Simulation summary

Within rigid-ion Morse (force field), CaSc2O4 (Fd-3m) is found to have a unit cell volume (56 atoms) of 757.2 Å³.

Within PBEsol, rock-salt lanthanum nitride is found to have a unit-cell volume of 147.4 Å³ and a number of atoms in the cell of 8.

Within PBEsol, Ba2GaTaN4 (P4mm) is found to have a unit-cell volume of 130.3 Å³ and a number of atoms in the cell of 8.

Within r2SCAN, GeVO$_{2}$ (R$\bar{3}$m, No. 166) is found to have a volume of the conventional unit cell (hexagonal axes, Z = 3) of 142.7 Å³.

Within PET-OMAD-S (machine-learned potential), wurtzite GaAs (P63mc) is found to have a unit-cell volume (4 atoms) of 90.87 Å³.

Within PET-OMat-S (machine-learned potential), Mo$_{5}$Al$_{2}$C$_{3}$ (R$\bar{3}$m, No. 166) is found to have a volume of the conventional unit cell (hexagonal axes) of 384.2 Å³ and a number of formula units Z of 3.

Within r2SCAN+rVV10, ReN$_{2}$Cl$_{4}$ (I4/m, No. 87) is found to have a unit cell volume (Z = 2) of 294.8 Å³ and a volume per atom of 21.06 Å³.

Within SevenNet-l3i5 (machine-learned potential), hexagonal close-packed ruthenium metal is found to have a volume of the conventional unit cell of 27.89 Å³ and a number of atoms in the cell of 2.

Zr$_{2}$Te$_{3}$ (C2/c, No. 15) was studied in r2SCAN+rVV10, where its unit cell volume equals 562.2 Å³ and its number of atoms in the cell equals 20.

Within HSE06, Rb$_{3}$IO$_{5}$ (Cmcm, No. 63) is found to have a unit-cell volume of 721.1 Å³ and a number of formula units Z of 4.

Mg$_{2}$BeSTe$_{2}$ (Imm2, No. 44) was studied in HSE06, where its unit cell volume equals 311.2 Å³, its number of atoms in the cell equals 12 and its volume per atom equals 25.93 Å³.

ammonium tetrafluorogallate (I4/mcm, No. 140) was studied in HSE06+D3, where its cell volume V (40 atoms) equals 353.2 Å³.